DFT results

| Compound | Space group | Theory | Result |
|---|---|---|---|
| K2Sn2BiAs | Pmc21 | HSE06 | cell volume (Z = 2) 422.8 Å³ |
| VMoO2 | R-3m | r2SCAN | cell volume V (hexagonal axes, Z = 3) 119.3 Å³ |
| Fe2GeS4 | Fd-3m | PBEsol | unit cell volume 882.6 Å³; number of formula units Z 8; volume per atom 15.76 Å³ |
| beta-As2Te3 | R-3m | PET-OMat-S+D3(BJ) (machine-learned potential) | cell volume V (hexagonal axes, 15 atoms) 408.3 Å³ |
| ZnCd2Te3 | P3m1 | bond-order (force field) | cell volume V 190.5 Å³; number of atoms in the cell 6; volume per atom 31.76 Å³ |
| Ir4Mg2CdSi | Fmm2 | HSE06 | cell volume 461.8 Å³; number of atoms in the cell 32 |
| ZrTi3CrN5 | I4mm | PET-OMat-S (machine-learned potential) | unit cell volume (Z = 2) 202.0 Å³; volume per atom 10.10 Å³ |
| HoWB4 | Pbam | r2SCAN | conventional cell volume 251.8 Å³; number of formula units Z 4; volume per atom 10.49 Å³ |
| Mo2NbTa | Cmm2 | PBEsol | volume of the conventional unit cell 130.8 Å³; number of formula units Z 2 |
| KF3 | I4/mcm | r2SCAN+rVV10 | volume of the unit cell 242.4 Å³; number of formula units Z 4; volume per atom 15.15 Å³ |
| K4Ag2SbBi | Amm2 | BEEF-vdW | unit cell volume (16 atoms) 598.3 Å³ |
| ZnSn4Se5 | R-3m | r2SCAN | unit cell volume (hexagonal axes) 764.5 Å³; number of formula units Z 3 |
| ScTl2P2As | P-6m2 | PBE+D3(BJ) | conventional cell volume (6 atoms) 168.4 Å³ |
| AlZr5 | Cmmm | r2SCAN | cell volume 262.0 Å³; number of atoms in the cell 12 |
| AuZr2 | I4/mmm | PBE | unit cell volume (Z = 2) 127.9 Å³ |
| Cs6OTeS | P3m1 | optPBE-vdW | volume of the conventional unit cell 366.4 Å³; number of atoms in the cell 9; volume per atom 40.71 Å³ |
| BaTe2S | P-421m | r2SCAN+rVV10 | volume of the unit cell (Z = 2) 264.7 Å³ |
| Ga3PAs2 | C2 | MACE-MPA-0 (machine-learned potential) | cell volume V (24 atoms) 543.6 Å³ |
| Au2Cu3Pd3 | Cmmm | WC | volume of the conventional unit cell (Z = 2) 226.4 Å³; volume per atom 14.15 Å³ |
| Ti2ZrPb3S9 | P-3m1 | PBE | conventional cell volume 356.0 Å³; number of formula units Z 1 |
| Ge | Cmmm | SG4 | volume of the unit cell (2 atoms) 36.21 Å³ |
| CdPbSeTe | R3m | r2SCAN | conventional cell volume (hexagonal axes, 12 atoms) 344.1 Å³; volume per atom 28.68 Å³ |
| In4Te2SeS | P3m1 | PET-OMat-S+D3(BJ) (machine-learned potential) | unit cell volume 251.9 Å³; number of formula units Z 1 |
| Mn2Ta | P6_3/mmc | r2SCAN | conventional cell volume 171.0 Å³; number of atoms in the cell 12; volume per atom 14.25 Å³ |
| LuGaO3 | P63cm | r2SCAN+rVV10 | unit cell volume 351.0 Å³; number of atoms in the cell 30 |
| CdBe4Te5 | I-4m2 | TM | conventional cell volume 483.3 Å³; number of formula units Z 2 |
| Ga4Pd2Mg | P4_2/mnm | r2SCAN | conventional cell volume (14 atoms) 234.8 Å³ |
| GeSe | P6_3/mmc | PBEsol | volume of the unit cell 86.79 Å³; number of atoms in the cell 4 |
| BeCdHg4Zn2Te8 | Cm | PBEsol | unit-cell volume 996.4 Å³; number of formula units Z 2 |
| Ga3InS4 | P3m1 | SevenNet-0+D3(BJ) (machine-learned potential) | unit-cell volume 181.0 Å³; number of formula units Z 1 |
| Rh4Cr3 | I4/mmm | PET-OMat-S (machine-learned potential) | unit cell volume 183.4 Å³; number of formula units Z 2; volume per atom 13.10 Å³ |
| WMoTa3C5 | Imm2 | r2SCAN | volume of the conventional unit cell (20 atoms) 216.3 Å³ |